Calculated properties

orthorhombic Mn<sub>2</sub>NiGe<sub>2</sub> (manganese nickel germanide) (No. 62) | r²SCAN | volume of the unit cell (20 atoms): 289.0 Å³ | volume per atom: 14.45 Å³
Pd5Pt2Ag2 (P-1) | r²SCAN | unit-cell volume (9 atoms): 139.0 Å³ | volume per atom: 15.44 Å³